Computed values

Q: What does DFT (r2SCAN) give for Ti in P6/mmm?
A: The unit cell volume is 51.04 Å³ and the number of atoms in the cell is 3.

Task: estimate the MACE-MPA-0 (machine-learned potential) result for PbSi$_7$ in R3m, rhombohedral.
Answer: volume of the conventional unit cell (hexagonal axes) 543.7 Å³ and number of atoms in the cell 24

Q: What does optB88-vdW give for Mn$_2$MgO$_8$ in P$\bar{3}$m1, trigonal?
A: The volume of the unit cell (11 atoms) is 146.0 Å³.

Q: What does DFT (r2SCAN) give for NiBaH$_4$ in Cmcm, orthorhombic?
A: The unit-cell volume is 275.0 Å³ and the number of atoms in the cell is 24.

Q: What does DFT (r2SCAN) give for TaNb2Mo3 in P4/mmm?
A: The volume of the conventional unit cell is 99.91 Å³ and the number of atoms in the cell is 6.

Task: estimate the DFT (PBEsol) result for V$_2$CSn MAX phase in P6$_3$/mmc, hexagonal.
Answer: unit-cell volume (Z = 2) 105.0 Å³

Q: What does MACE-MPA-0 (machine-learned potential) give for AlIn$_3$O$_6$ in R3, rhombohedral?
A: The conventional cell volume (hexagonal axes) is 357.0 Å³ and the number of formula units Z is 3.

Task: estimate the DFT (LDA) result for Cd$_3$SSe$_2$ in P$\bar{3}$m1, trigonal.
Answer: unit cell volume 126.5 Å³ and number of formula units Z 1

Q: What does DFT (r2SCAN) give for MoLiO$_3$ in Pnma, orthorhombic?
A: The unit cell volume is 204.4 Å³ and the number of formula units Z is 4.

Task: estimate the optB88-vdW result for AlPd$_2$Y in R$\bar{3}$m, rhombohedral.
Answer: cell volume V (hexagonal axes, 12 atoms) 227.8 Å³

Q: What does r2SCAN+rVV10 give for Bi$_2$InCuCs$_2$ in Ibam, orthorhombic?
A: The volume of the conventional unit cell (24 atoms) is 860.2 Å³.

Q: What does MACE-MPA-0 (machine-learned potential) give for GaAlPAs in Pmm2?
A: The unit cell volume is 265.2 Å³, the number of formula units Z is 3 and the volume per atom is 22.10 Å³.

Task: estimate the r2SCAN+rVV10 result for SnC$_2$N$_2$Se$_2$ in P$\bar{1}$, triclinic.
Answer: unit cell volume 294.8 Å³, number of formula units Z 2 and volume per atom 21.06 Å³

Q: What does SCAN+rVV10 give for CuPtNb in P$\bar{6}$m2, hexagonal?
A: The cell volume V (3 atoms) is 43.20 Å³ and the volume per atom is 14.40 Å³.

Task: estimate the PET-OMat-S (machine-learned potential) result for SnAg$_2$Pd in Fm$\bar{3}$m, cubic.
Answer: volume of the unit cell (Z = 4) 296.2 Å³ and volume per atom 18.51 Å³

Q: What does DFT (r2SCAN) give for GaCoMn$_2$ in P4$_2$/mnm, tetragonal?
A: The cell volume is 209.0 Å³ and the number of formula units Z is 4.